DFT results

When SnMg$_{4}$Se$_{5}$ (R$\bar{3}$m) is calculated with DFT-r2SCAN, the mean electron mass is 0.29 m_e.

When S (Cmcm) (at 1.5 GPa) is calculated with TASK, the mean electron mass is 0.36 m_e.

When C$_{9}$H$_{13}$CuN$_{4}$S$_{4}$ (P$\bar{1}$) is calculated with r2SCAN+rVV10, the mean electron mass is 15.00 m_e.

When LiNaSe (P4/nmm) is calculated with mTASK, the mean electron mass is 0.44 m_e.

We ran r2SCAN+rVV10 on C9H18B10 (P-1) and found that its mean electron mass is 14.00 m_e.

When Al$_{3}$InP$_{2}$SbAs (Cm) (+2% biaxial strain in the (100) plane) is calculated with DFT-HSE06, the mean electron mass is 0.16 m_e.

We ran r2SCAN+rVV10 on SnPbLi$_{2}$Br$_{6}$ (R3) and found that its mean electron mass is 1.50 m_e.

We ran DFT-HSE06 on CdHg3S3Se (R3m) and found that its mean electron mass is 0.05 m_e.

We ran DFT-r2SCAN on Cs$_{3}$As$_{2}$F$_{9}$ (P$\bar{3}$m1) and found that its mean electron mass is 1.20 m_e.

When HfCaK$_{2}$Se$_{4}$ (P2/m) is calculated with r2SCAN+rVV10, the mean electron mass is 0.57 m_e.

When dysprosium(III) iodate (Dy(IO$_{3}$)$_{3}$) (P2$_{1}$/c) is calculated with DFT-r2SCAN, the mean electron mass is 2.20 m_e.

We ran r2SCAN+rVV10 on C4H10Cl2S2Zn (P21/c) and found that its mean electron mass is 3.50 m_e.

We ran r2SCAN+rVV10 on BeLaCsSe$_{3}$ (Cmcm) and found that its mean electron mass is 0.75 m_e.

When Li3PS4 (Pmn21) is calculated with DFT-r2SCAN, the mean electron mass is 1.00 m_e.

We ran HSE03 on Sc$_{2}$MgSe$_{2}$Te$_{2}$ (C2) and found that its mean electron mass is 1.13 m_e.

When TlSr2Al2F11 (I4/mmm) is calculated with DFT-r2SCAN, the mean electron mass is 1.30 m_e.

We ran DFT-HSE06 on HgPbCs$_{2}$Cl$_{6}$ (Fm$\bar{3}$m) (-3.6% uniaxial strain along [111], other dimensions held) (remark: doubtful) and found that its mean electron mass is 0.28 m_e.

We ran SG4 on POF (P2$_{1}$) (+3.6% uniaxial strain along [001]) (remark: doubtful: the cell may not be fully relaxed) and found that its mean electron mass is 1.52 m_e.

We ran DFT (LDA) on AuLi$_{3}$Cl$_{4}$ (R3m) and found that its mean electron mass is 0.60 m_e.

When Sr$_{2}$CP$_{2}$ClBr (Cm) is calculated with DFT-PBEsol (remark: doubtful), the mean electron mass is 2.81 m_e.

When CsAgHfCl6 (P-31c) is calculated with r2SCAN+rVV10, the mean electron mass is 5.10 m_e.

We ran DFT-r2SCAN on MnLiS$_{2}$ (Pnnm) and found that its mean electron mass is 1.50 m_e.

We ran TPSS on SnMg$_{2}$SiN$_{4}$ (I$\bar{4}$2m) and found that its mean electron mass is 0.22 m_e.

We ran r2SCAN+U+rVV10 on V$_{6}$O$_{5}$F$_{19}$ (P1) and found that its mean electron mass is 8.90 m_e.